formula, space group, system, method, result
Mo2CrB2, P4/mbm, "double counting: fixed, kelvin: 600", "PBEsol+DMFT at 600 K with a fixed double counting, paramagnetic", PM-state E_gap (DMFT) 0.0 eV; m*/m_DFT from DMFT 1.30; DMFT-calculated electronic heat capacity coefficient per f.u. 9.7 mJ/(mol K²); largest screened local moment along one axis from paramagnetic DMFT 0.40 μB; highest DMFT-calculated instantaneous local moment along the quantization axis 1.95 μB
orthorhombic MnFeGa intermetallic, Pnma, -, "PBEsol+DMFT at 600 K with a fixed double counting, paramagnetic", PM-state E_gap (DMFT) 0.0 eV; highest DMFT-calculated instantaneous local moment along the quantization axis 3.33 μB; largest screened local moment along one axis from paramagnetic DMFT 3.05 μB